Simulation summary

- ZnHfN2 (P3m1), interstitial F: r²SCAN (remark: may include the filling of a band) binding energy of one added F atom 0.82 eV